Simulation summary

| Formula | Space group | Case | Theory | Remark | Result | observed |
|---|---|---|---|---|---|---|
| Cr3O4 (chromium(II,III) oxide) | P-1 | - | DFT-HSE06 | - | magnetic moment 0.00 μB/atom | - |
| alpha-potassium hydrogen difluoride | - | - | PET-OMAD-S (machine-learned potential) | - | elastic constant C44 9.91 GPa; Poisson's ratio (Hill average) 0.287; longitudinal speed of sound in a polycrystal 4.369 km/s; transverse speed of sound in a polycrystal 2.387 km/s; elastic Debye temperature 333.9 K | - |
| PdBiSb | I4/mmm | - | DFT (LDA) | - | computed band gap 0.00 eV | - |
| KCuH2 | R-3m | - | DFT-HSE06 | - | computed band gap 3.33 eV | - |
| ordered In0.25Ga0.75As | P-4m2 | - | DFT-PBEsol | without LO-TO splitting | highest zone-center phonon 262 cm-1 | - |
| RbNdS2 | R-3m | - | DFT-PBE | - | density 4.09 g/cm³; energy above competing phases -158 meV/atom | - |
| diamond (C), doped with 10^18.45 cm⁻³ Be, grown at 1700 °C | - | - | VASP (PBEsol) | an upper limit | log10 of the compensating charge per cm³ 12 | - |
| BAs doped to 10^17 cm⁻³ with beryllium and grown at 900 °C with the anion chemical potential a fraction 1 of the way from the anion-poor to the anion-rich limit | - | - | VASP (PBEsol) | - | log10 of the holes per cm³ 16.96; acceptor level 0.0454 eV; supersaturation -0.938 eV | - |
| rock-salt yttrium phosphide | - | - | DFT-PBE | - | density 4.37 g/cm³; energy above competing phases -382 meV/atom; cohesive energy 5.50 eV/atom; states at Fermi level 0.101 per eV per atom | density 4.388 g/cm³ (X-ray), cohesive energy 1051 kJ/mol, or 5.446 eV per atom (heats of formation) |
| Ta3Ru2Pt | Pmma | - | DFT-r2SCAN | - | magnetic moment 0.00 μB/atom | - |
| CsBaGa2Sn2 | P63/mmc | - | DFT-r2SCAN | - | density 5.12 g/cm³; energy above competing phases 42 meV/atom; cohesive energy 2.97 eV/atom; states at Fermi level 0.20 per eV per atom | - |
| Ni3Zn3Si4 | Im-3m | - | a learned potential, Reuss's bound at 300 K, on a structure that the potential relaxed and DFT didn't | - | Reuss bulk modulus at 300 K by a learned potential 127.5 GPa | - |
| K4Ag2AsBi | Amm2 | under biaxial strain of +1.5% in the (001) plane | DFT-PBEsol | doubtful | static dielectric constant 13.0 | - |
| BaNi4O8 | P-3m1 | - | r2SCAN+U | - | density 4.85 g/cm³; energy above competing phases 72 meV/atom | - |
| CaPdF6 | R-3 | - | r2SCAN+U | - | density 3.80 g/cm³; energy above competing phases -84 meV/atom | density 3.81 g/cm³ (LiSbF6 type, X-ray) |
| RhBe3 | P63/mmc | - | DFT-PBE | - | bulk modulus 163 GPa | - |